Simulation summary

nalipoite (Li2NaPO4), evaluated at temperature T = 300 K
functional: DFT-r2SCAN
lattice thermal conductivity (a): 3.3 W/(m K)
lattice thermal conductivity (b): 6.6 W/(m K)
lattice thermal conductivity (c): 4.1 W/(m K)

GaPtRhMn (Pmmm, #47)
functional: DFT-r2SCAN
electrons per atom (filled shells, Mn 3d): 5.5
band centre from the Fermi level (filled shells, Mn 3d): -2.87 eV
electrons per atom (filled shells, Rh 4d): 8.5
band centre from the Fermi level (filled shells, Rh 4d): -2.58 eV
electrons per atom (filled shells, Pt 5d): 9.0
band centre from the Fermi level (filled shells, Pt 5d): -3.80 eV

CoK2F2Br2 (C2/m, #12), under biaxial strain of +1% in the (001) plane
functional: PBEsol+DMFT
largest lasting moment of a d shell in the paramagnet: 2.952 μB
largest instantaneous moment of a d shell: 2.965 μB

PtLiSbS2 (Pca21, #29)
functional: r²SCAN+rVV10
volume: 19.2 Å³ per atom

Ag2GaAlSe2S2 (C2)
functional: DFT-r2SCAN
shear modulus: 17 GPa
Young's modulus: 46 GPa

Ta2PtSe2S4 (C2/m)
functional: r²SCAN+rVV10
layer thickness between outermost nuclei: 3.98 Å
layer spacing in the crystal: 6.12 Å
shortest contact between layers: 3.50 Å

NaBO2 (R-3c, #167), evaluated at temperature T = 300 K
functional: DFT-r2SCAN
cubic forces at classical thermal displacements percent of harmonic: 14
tunnelling percent of conductivity: 37

BaLa3B4O12 (R32, #155)
functional: DFT-r2SCAN
resistivity times mean free path along worst axis: 72.5 ×10⁻¹⁶ Ω m²
spin polarisation of current: -99 %

WSi2 deposited on Si (001), with As segregation
functional: r²SCAN with HSE06 band edges
remark: this method failed its lab check
electron barrier: 0.44 eV
hole barrier: 0.68 eV

Ag6TaSb (P4/mmm, #123)
functional: MACE-MPA-0 (machine-learned potential)
shear modulus (Hill average): 20.48 GPa
Young's modulus (Hill average): 56.74 GPa
elastic constant C11: 113.0 GPa
elastic constant C12: 63.32 GPa
elastic constant C13: 76.52 GPa
elastic constant C33: 87.02 GPa

ZnCaLi(201) slab (C2/m, #12)
functional: DFT-r2SCAN
surface energy: 0.64 J/m²

TaCeN2S (P4mm, #99)
functional: DFT-r2SCAN
sizes of spin moments (with spin-orbit coupling, Ce): 0.79 μB

C16H14IN3S2 (P1, #1), 4.5 GPa
functional: r²SCAN+D3(BJ)-ATM
mean electron mass: 2.43 electron masses

AlMg5Ca6 (Immm, #71)
functional: DFT-r2SCAN
wavelength (dip in reflectance): 620 nm
reflectance (dip in reflectance): 58 %

monolayer WSSe (S side down)/Ti (0001)
functional: r²SCAN+rVV10
remark: the sheet didn't stay whole
unrelaxed work of separation: 2.308 J/m²
spacing: 2.014 Å
work function of the contact: 4.659 eV
change of vacuum level on adding the sheet: -0.646 eV

MnNiPdO6 (P312)
functional: DFT-HSE06
computed band gap: 2.40 eV